We ran DFT (r2SCAN) on TiNbMn2 (P4/mmm) and found that its 3d-projected local density of states at the Fermi level per eV per titanium atom is 0.29, its 4d-projected local density of states at the Fermi level per eV per niobium atom is 0.20 and its 3d-projected local density of states at the Fermi level per eV per manganese atom is 0.55.
When BaLa2TiO5 (Immm) is calculated with r2SCAN+U, the elastic stiffness constant C11 is 227 GPa, the elastic stiffness constant C12 is 57.7 GPa, the elastic stiffness constant C13 is 90.3 GPa, the elastic stiffness constant C22 is 200 GPa, the elastic stiffness constant C23 is 92.8 GPa and the elastic stiffness constant C33 is 258 GPa.
We ran r2SCAN+rVV10 on CsNaGd2S4 (R-3m) and found that its formation enthalpy is -2.12 eV atom⁻¹.
When C10H8I2N2O2Pb (C2/c) is calculated with r2SCAN+rVV10, the elastic stiffness constant C11 is 27.1 GPa, the elastic stiffness constant C12 is 7.0 GPa, the elastic stiffness constant C13 is 12.5 GPa, the elastic stiffness constant C22 is 19.0 GPa, the elastic stiffness constant C23 is 7.6 GPa and the elastic stiffness constant C33 is 25.0 GPa.
When ScIrPtZn (Pmmm) is calculated with DFT (r2SCAN), the calculated energy gap including spin-orbit interaction is 0.00 eV.
When Mo3O8 (P2_1/m) is calculated with r2SCAN+U, the net magnetic moment μ is 0.09 μ_B/atom.
When V_Sn^0 in kesterite-type copper zinc tin sulphide (Sn-rich limit) is calculated with DFT (r2SCAN), the defect formation energy (no ionic relaxation) is 4.16 eV.
We ran DFT (r2SCAN) on HfNiCuSi2 (I-4m2) and found that its shear modulus is 89.3 GPa, its E-modulus is 229 GPa, its transverse contraction ratio is 0.28, its ρ is 8.69 g/cc, its bulk modulus is 177 GPa and its universal anisotropy index A^U is 0.18.